Calculated properties

Compound	Space group	System	Functional	Remark	Result	expt.
Nb3Ru	Fm-3m	-	DFT (r2SCAN)	without LO-TO splitting	highest-frequency Γ mode without LO–TO splitting 232 cm⁻¹	-
FeZn2	Cmcm	-	DFT (r2SCAN)	-	magnetic moment per atom 0.85 μB/atom	-
FePtNi10	C2/m	-1.6% [010] uniaxial strain	EAM (force field)	-	lowest Γ-point phonon frequency excluding acoustic modes (imaginary reported as negative) 81.08 cm⁻¹	-
Y2Ti3Sn4	Pnma	-	DFT (r2SCAN)	-	magnetic moment at the Y site 0.05 μ_B	-
Cr2VO5	I41/amd	at T = 300 K	r2SCAN+U	-	third- to second-order force ratio F3/F2 in percent at classical thermal displacements 14; percentage contribution of four-phonon processes to the scattering of heat-carrying phonons 6; 100 × κC/(κP + κC) 4	-
HfNb3Si2C6	P3m1	-	hybrid DFT (HSE06)	-	computed bandgap energy 0.00 eV	-
Rb2KFeF6	Fm-3m	-	r2SCAN+U	-	enthalpy of formation -2.95 eV atom⁻¹	-
Mg3Al2Si3O12	Ia-3d	-	DFT (r2SCAN)	-	shortest Si–O bond length 1.63 Å; shortest Al–O bond length 1.89 Å; shortest Mg–O bond length 2.20 Å	-
MnTh2N4	I4/mmm	-	DFT (r2SCAN)	-	separation of the two highest valence bands in the VBM spin channel 0.21 eV	-
CuAsF6	P-31c	-	DFT (r2SCAN)	-	ratio of bulk modulus to shear modulus 2.00; longitudinal sound velocity 3.07 km/s; transverse elastic wave velocity vt 1.68 km/s; average acoustic velocity 1.87 km/s; Debye temperature (ΘD) 239 K; minimal lattice thermal conductivity (k_min) 0.66 W m⁻¹ K⁻¹	-
MgMnB4	P6/mmm	-	DFT (r2SCAN)	the magnetic order is undecided	maximum on-site magnetic moment 3.12 μ_B; μ_0M_s 0.00 T; abs(P(EF)) 0.00 %; magnetic energy difference ΔE = E_other − EFM (lowest-energy other order) -3 meV per magnetic atom	-
Co2MnAl	Fm-3m	-	DFT (r2SCAN)	-	maximum on-site magnetic moment 2.86 μ_B; μ_0M_s 1.06 T; abs(P(EF)) 37 %; magnetic energy difference ΔE = E_other − EFM (lowest-energy other order) 40 meV per magnetic atom	saturation magnetisation 0.988 T (bulk)
Fe5Sn	Cmmm	-	DFT (r2SCAN)	-	DOS at the Fermi level 0.68 per eV per atom	-
Ba4Ti11O26	P1	-	DFT (r2SCAN)	-	ratio of bulk modulus to shear modulus 1.99; longitudinal sound velocity 6.55 km/s; transverse elastic wave velocity vt 3.59 km/s; average acoustic velocity 4.00 km/s; Debye temperature (ΘD) 506 K; minimal lattice thermal conductivity (k_min) 1.4 W m⁻¹ K⁻¹	-
MoSe2	P21/m	-3.6% (001) biaxial strain	rev-vdW-DF2	-	density of electronic states g(E) within roughly 0.2 eV on either side of the Fermi level 0.329 states/eV per atom; E_strain 34.55 meV atom⁻¹; average in-plane stress (tensile positive) -7.215 GPa	-
KRb3Sr4Bi4	I4mm	+1.2% (001) biaxial strain	DFT (PBEsol)	-	lowest Γ-point phonon frequency excluding acoustic modes (imaginary reported as negative) 21.69 cm⁻¹	-